Calculated properties

Compound	Symmetry	Case	Functional	Remark	Result
orthorhombic RbY2AgS4	Cmcm	-	DFT-r2SCAN	-	r2SCAN band gap before spin-orbit correction 1.68 eV
monoclinic K2NaCu2Cl6	C2/m	-	r²SCAN+rVV10	-	calculated band gap 0.00 eV
naldrettite (Pd2Sb)	-	-	r²SCAN + spin-orbit coupling	The undoped crystal's own electrons and holes change the coefficient by 10 μV/K or more up to 10²¹ per cm³ at 300 K, up to 10²¹ at 600 K and up to 10²¹ at 900 K, and the second set's often at heavier doping and lower temperature too. Those values, of which some even have their sign reversed, hang on the overlap, and on giving electrons and holes the same relaxation time. HSE06 gives these bands no gap	σ_aa/τ at zero doping and T = 300 K 220 ×10¹⁸ per Ω m s; σ_aa/τ at zero doping and T = 600 K 230 ×10¹⁸ per Ω m s; σ_aa/τ at zero doping and T = 900 K 230 ×10¹⁸ per Ω m s; undoped electrical conductivity over relaxation time along the b axis at 300 K 170 ×10¹⁸ per Ω m s; undoped electrical conductivity over relaxation time along the b axis at 600 K 170 ×10¹⁸ per Ω m s; undoped electrical conductivity over relaxation time along the b axis at 900 K 170 ×10¹⁸ per Ω m s
orthorhombic TlIn2IO8	Cmmm	-	DFT-HSE06	-	calculated smallest valence-to-conduction band separation at the same k-point 1.87 eV; calculated E_gap with SO coupling 1.60 eV; calculated minimum direct band gap with spin-orbit coupling 1.88 eV
monoclinic BaZrGe2O7	C2	for T = 600 K	DFT-r2SCAN	-	median mean free path of heat-carrying phonons 5.9 nm; median group velocity v_g of the heat carriers 2.7 km/s; τ_median of heat-conducting phonons 2.0 ps
tetragonal MgZn2SbS4	I-42m	-	DFT-HSE06	-	volume per atom 23.3 Å^3/atom
BaSrTi2O6(110) [I4mm] [perovskite (100)]/Ge(100) [Fd-3m]	-	-	r²SCAN+rVV10	-	work of separation (WoS) 1.07 J/m2; shortest nearest-neighbour distance across the interface 1.98 Å; interface dipole Δ -0.365 eV
trigonal Bi3TeS2	P-3m1	-	r²SCAN+rVV10	-	average phonon wavenumber 111 cm-1; Debye temperature from the mean lattice vibrational frequency 212 K; widest phononic band gap 0 cm-1; vibrational energy at 0 K 20.6 meV/atom; specific heat at constant volume at 298 K 0.177 kJ/(kg K)